Simulation summary

| formula | functional | activation energy of the metal in the covered boundary [eV] | solute left in the grains [at%] | segregation energy [eV] | log10 of the lifetime in hours |
|---|---|---|---|---|---|
| Cu with 0.185% In, 75 nm grains and Σ5(310) boundaries | PBE with saddles | 1.07 | 0.032 | -0.846 | 4.09 |